Simulation summary

Crystal & Space group & Functional & Ca 3d projected DOS at the Fermi level (states/eV per Ca atom) & Fe 3d projected DOS at the Fermi level (states/eV per Fe atom) & Co 3d projected DOS at the Fermi level (states/eV per Co atom) & B 2p projected DOS at the Fermi level (states/eV per B atom) \\
\hline
tetragonal CoFeCa$_{2}$B$_{2}$ & #115 & r²SCAN+rVV10 & 0.36 & 1.38 & 0.60 & 0.16 \\